Calculated properties

When the Mg-In-Sn compound Mg6In5Sn [#71] is calculated with DFT (r2SCAN) (remark: metallic, and in good metals electrons carry most of the heat), the Pugh's ratio B/G is 2.54, the longitudinal wave speed cL is 3.76 km s⁻¹, the transverse sound velocity is 1.91 km s⁻¹, the mean acoustic wave velocity is 2.14 km s⁻¹, the Debye temperature TD is 225 K and the minimum lattice thermal conductivity is 0.52 W/(m·K).
When the Sc-Zr-Ga compound Sc2ZrGa6 [#191] is calculated with DFT (r2SCAN) (remark: metallic, and in good metals electrons carry most of the heat), the Pugh's ratio B/G is 1.72, the longitudinal wave speed cL is 5.24 km s⁻¹, the transverse sound velocity is 3.00 km s⁻¹, the mean acoustic wave velocity is 3.33 km s⁻¹, the Debye temperature TD is 382 K and the minimum lattice thermal conductivity is 0.93 W/(m·K).
When barium europium zinc oxide (BaEu2ZnO5) [#62] is calculated with DFT (r2SCAN), the Pugh's ratio B/G is 2.19, the longitudinal wave speed cL is 5.20 km s⁻¹, the transverse sound velocity is 2.77 km s⁻¹, the mean acoustic wave velocity is 3.09 km s⁻¹, the Debye temperature TD is 378 K and the minimum lattice thermal conductivity is 1.0 W/(m·K).
When lanthanum hafnium boride (LaHfB4) [#191] is calculated with DFT (r2SCAN) (remark: metallic, and in good metals electrons carry most of the heat), the Pugh's ratio B/G is 1.02, the longitudinal wave speed cL is 6.98 km s⁻¹, the transverse sound velocity is 4.54 km s⁻¹, the mean acoustic wave velocity is 4.98 km s⁻¹, the Debye temperature TD is 653 K and the minimum lattice thermal conductivity is 1.7 W/(m·K).
We ran DFT (r2SCAN) on palladium gallium telluride (Pd6GaTe) [#123] (remark: metallic, and in good metals electrons carry most of the heat) and found that its Pugh's ratio B/G is 3.68, its longitudinal wave speed cL is 4.42 km s⁻¹, its transverse sound velocity is 1.97 km s⁻¹, its mean acoustic wave velocity is 2.23 km s⁻¹, its Debye temperature TD is 265 K and its minimum lattice thermal conductivity is 0.74 W/(m·K).
When C16H8F4I2N4 [#2] is calculated with r2SCAN+rVV10, the Pugh's ratio B/G is 2.05, the longitudinal wave speed cL is 3.32 km s⁻¹, the transverse sound velocity is 1.81 km s⁻¹, the mean acoustic wave velocity is 2.01 km s⁻¹, the Debye temperature TD is 261 K and the minimum lattice thermal conductivity is 0.73 W/(m·K).
When strontium cobalt palladium nitride (Sr2CoPdN) [#123] is calculated with DFT (r2SCAN) (remark: metallic, and in good metals electrons carry most of the heat), the Pugh's ratio B/G is 1.94, the longitudinal wave speed cL is 4.55 km s⁻¹, the transverse sound velocity is 2.52 km s⁻¹, the mean acoustic wave velocity is 2.80 km s⁻¹, the Debye temperature TD is 305 K and the minimum lattice thermal conductivity is 0.71 W/(m·K).
When the Hf-Zr-Zn compound HfZr3Zn2 [#123] is calculated with DFT (r2SCAN) (remark: metallic, and in good metals electrons carry most of the heat), the Pugh's ratio B/G is 2.67, the longitudinal wave speed cL is 4.44 km s⁻¹, the transverse sound velocity is 2.22 km s⁻¹, the mean acoustic wave velocity is 2.49 km s⁻¹, the Debye temperature TD is 273 K and the minimum lattice thermal conductivity is 0.67 W/(m·K).